Calculated properties

Al2 Au1 Nb1 [P4/mmm] | DFT (PBEsol) | DOS within ~0.2 eV of EF 0.369 states/eV per atom | ⟨vF⟩ 4.984 10⁵ m/s | Voigt–Reuss–Hill shear modulus 42.41 GPa | E_VRH 116.3 GPa | elastic constant C11 251.3 GPa | elastic constant C12 82.02 GPa
H1 La1 Se1 [P-6m2] | BEEF-vdW (remark: without LO-TO splitting) | highest-frequency Γ mode without LO–TO splitting 965 1/cm
Ge1 Sn1 Te2 [R-3m] | HSE06+SOC | undoped electrical conductivity over relaxation time along the a axis at 300 K 0.031 ×10¹⁸ per Ω m s | undoped electrical conductivity over relaxation time along the a axis at 600 K 0.80 ×10¹⁸ per Ω m s | undoped electrical conductivity over relaxation time along the a axis at 900 K 4.0 ×10¹⁸ per Ω m s | c-axis electrical conductivity per relaxation time σ/τ of the undoped material at 300 K 0.024 ×10¹⁸ per Ω m s | c-axis electrical conductivity per relaxation time σ/τ of the undoped material at 600 K 0.76 ×10¹⁸ per Ω m s | c-axis electrical conductivity per relaxation time σ/τ of the undoped material at 900 K 4.0 ×10¹⁸ per Ω m s
Al4 As3 P1 [I-42m] | DFT-LDA | frequency of the lowest Γ-point optical mode (negative values denote imaginary frequencies) 100.7 1/cm
AlTa2Te4 [P21/c] | r2SCAN+rVV10 | orbital-resolved DOS at EF for Al 3p (eV⁻¹ per Al atom) 0.095 | orbital-resolved DOS at EF for Ta 5d (eV⁻¹ per Ta atom) 0.97 | orbital-resolved DOS at EF for Te 5s (eV⁻¹ per Te atom) 0.010 | orbital-resolved DOS at EF for Te 5p (eV⁻¹ per Te atom) 0.16
Ag1 Ga2 Pt2 [P-3m1] | PET-OMat-S (machine-learned potential) | heat of formation -0.4 eV per atom
wolframite-type gallium tantalate, uniaxial strain ε = -0.5% along [100] | HSE06+BSE (remark: doubtful: the k-points may have missed a band edge, or a crossing of bands) | binding energy E_bind of the lowest momentum-direct exciton 0.528 eV
Y2RuAuGa4 [Amm2] | DFT (r2SCAN) | Re(ε) at 633 nm 4.2 | optical dielectric constant (imaginary part, 633 nm) 22
manganese uranate [Imma] | r2SCAN+U and HSE06 | frequency of the most intense IR-active phonon 575 1/cm | intensity of the strongest IR band 1988 km/mol | summed IR intensity ΣI_IR 5862 km/mol | highest polar LO phonon frequency 778 1/cm
Ag1 Au1 Cu1 Mg1 [F-43m] | DFT (r2SCAN) | volume-normalised absorption cross-section of a small spherical particle in water over 400–700 nm 28 μm²/μm³ | volume-normalised absorption cross-section of a small spherical particle in water over 700–1350 nm 0.72 μm²/μm³
As2 Co1 Sr1 V1 [I-4m2] | DFT (r2SCAN) | Vzz at the Sr nucleus -2.85 ×10²¹ V/m² | strontium electric field gradient (EFG) asymmetry parameter 0.00 | absolute value of eQV_zz/h at the strontium nucleus 21.0 MHz | highest NQR transition frequency for Sr 3.50 MHz | Vzz at the V nucleus 1.54 ×10²¹ V/m² | vanadium electric field gradient (EFG) asymmetry parameter 0.00
In2 Mn1 O8 Te1 [Cmmm] | r2SCAN+U | Vzz at the Mn nucleus -10.7 ×10²¹ V/m² | manganese electric field gradient (EFG) asymmetry parameter 0.25 | absolute value of eQV_zz/h at the manganese nucleus 85.5 MHz | highest NQR transition frequency for Mn 25.3 MHz | Vzz at the In nucleus 11.3 ×10²¹ V/m² | indium electric field gradient (EFG) asymmetry parameter 0.11